Calculated properties

compound & symmetry & theory & result \\
\hline
Al2NP & Ima2 & DFT (PBEsol) & cell volume (32 atoms) 477.2 Å³ \\
Cu2PbGe3As6 & P1 & HSE06 hybrid DFT & volume of the conventional unit cell 279.8 Å³; number of formula units Z 1 \\
CaEuGeAs2 & Cm & DFT (PBEsol) & unit cell volume 479.9 Å³; number of formula units Z 4 \\
La3Al3Ga & Imm2 & r2SCAN meta-GGA & unit cell volume (Z = 2) 388.0 Å³ \\
RuRh & Pmma & HSEsol & unit cell volume 52.16 Å³; number of formula units Z 2 \\
SrLa3Cr2Ru2O12 & P1 & r²SCANh & unit-cell volume 240.4 Å³; number of formula units Z 1 \\
LaV2B2 & I4/mmm & PET-OMat-S (machine-learned potential) & cell volume 153.0 Å³; number of atoms in the cell 10; volume per atom 15.30 Å³ \\
NaBe4As3 & P4/mmm & r2SCAN meta-GGA & unit-cell volume 131.5 Å³; number of atoms in the cell 8 \\
CoCu7 & P-6m2 & PET-OMat-S (machine-learned potential) & cell volume 101.4 Å³; number of formula units Z 1 \\
SrAuAs & P-6m2 & MACE-MPA-0 (machine-learned potential) & conventional cell volume 77.56 Å³; number of atoms in the cell 3; volume per atom 25.85 Å³ \\
strontium diazenide (SrN2) & I4/mmm & DFT (PBE) & conventional cell volume 93.43 Å³; number of atoms in the cell 6 \\
Ca5Si7 & P-62m & vdW-DF-cx & unit cell volume (12 atoms) 263.9 Å³ \\
Sn2Cd2SSe3 & Pm & DFT-LDA & unit cell volume 187.1 Å³; number of atoms in the cell 8 \\
Hg2Cd2SeSTe2 & Pmm2 & Stillinger-Weber (force field) & cell volume 478.3 Å³; number of atoms in the cell 16 \\
CaLa2HfO6 & R3 & HSE06 hybrid DFT & unit cell volume (hexagonal axes) 447.3 Å³; number of atoms in the cell 30; volume per atom 14.91 Å³ \\
tantalum diarsenide (TaAs2) & I4/mmm & PET-OMAD-S (machine-learned potential) & conventional cell volume 98.54 Å³; number of atoms in the cell 6 \\
MnNi2Al4 & R-3m & PET-OMat-S (machine-learned potential) & volume of the conventional unit cell (hexagonal axes, 21 atoms) 283.7 Å³; volume per atom 13.51 Å³ \\
Ag2SnTe3 & Cc & DFT (PBEsol) & conventional cell volume (24 atoms) 775.9 Å³ \\
Zr3PtNiZnAl3 & P-6 & mBEEF & conventional cell volume (9 atoms) 150.8 Å³ \\
ScAl3O6 & R3 & DFT-LDA & unit cell volume (hexagonal axes, Z = 3) 270.8 Å³ \\
AuCu4In & F-43m & TM & cell volume (Z = 4) 328.7 Å³; volume per atom 13.70 Å³ \\
CrIr3 & Pm-3m & DFT (PBEsol) & cell volume 53.88 Å³; number of atoms in the cell 4; volume per atom 13.47 Å³ \\
FePtNi & Imm2 & DFT (PBE) & volume of the unit cell (Z = 2) 78.03 Å³ \\
YMoN3 & C2/c & r2SCAN meta-GGA & unit cell volume (40 atoms) 595.2 Å³; volume per atom 14.88 Å³ \\